DFT results

Fe7Sb10O18Cl8 (P-1, No. 2) by r²SCAN+U+rVV10 -> net spin magnetic moment including spin–orbit interaction 4.00 μB per formula unit
Fr3Rb2(O2)4 (C2/m) by r²SCAN+rVV10 -> net spin magnetic moment including spin–orbit interaction 2.99 μB per formula unit
Y5SiBi2 (Pnma, No. 62) by r²SCAN+rVV10 -> net spin magnetic moment including spin–orbit interaction 1.04 μB per formula unit
Sc7Au2S2 (Imm2, No. 44) by r²SCAN -> net spin magnetic moment including spin–orbit interaction 2.39 μB per formula unit
Sr6IrAg (P-31c, No. 163) by r²SCAN -> net spin magnetic moment including spin–orbit interaction 0.24 μB per formula unit
Fr3NaCd2F9 (P-3m1, No. 164) by r²SCAN -> net spin magnetic moment including spin–orbit interaction 0.95 μB per formula unit
Ta5S8 (P63/mmc, No. 194) by r²SCAN -> net spin magnetic moment including spin–orbit interaction 1.20 μB per formula unit
LiPu4O12 (C2/m, No. 12) by r²SCAN -> net spin magnetic moment including spin–orbit interaction 8.49 μB per formula unit
La7Pt2Au2 (Imm2, No. 44) by r²SCAN -> net spin magnetic moment including spin–orbit interaction 0.94 μB per formula unit
CaScPu2O8 (P2) by r²SCAN+U -> net spin magnetic moment including spin–orbit interaction 4.78 μB per formula unit
Y2AuB2 (Cmmm) by r²SCAN -> net spin magnetic moment including spin–orbit interaction 0.42 μB per formula unit
Ca6Rh2Au (Immm, No. 71) by r²SCAN -> net spin magnetic moment including spin–orbit interaction 0.43 μB per formula unit
Rb4AgPu3O12 (I4/m, No. 87) by r²SCAN+U -> net spin magnetic moment including spin–orbit interaction 2.75 μB per formula unit
Ba2Sr5Sb3O2 (I4/mmm, No. 139) by r²SCAN+rVV10 -> net spin magnetic moment including spin–orbit interaction 0.74 μB per formula unit
CsK4Hg3F12 (Im-3, No. 204) by r²SCAN -> net spin magnetic moment including spin–orbit interaction 0.31 μB per formula unit
Ag4BiF8 (R-3m) by r²SCAN -> net spin magnetic moment including spin–orbit interaction 0.98 μB per formula unit
Ba12Au5In (Immm) by r²SCAN -> net spin magnetic moment including spin–orbit interaction 0.75 μB per formula unit
Y6SnSe4 (Cmcm, No. 63) by r²SCAN+rVV10 -> net spin magnetic moment including spin–orbit interaction 1.00 μB per formula unit
Sr5PtIn2 (Pbam) by r²SCAN -> net spin magnetic moment including spin–orbit interaction 0.73 μB per formula unit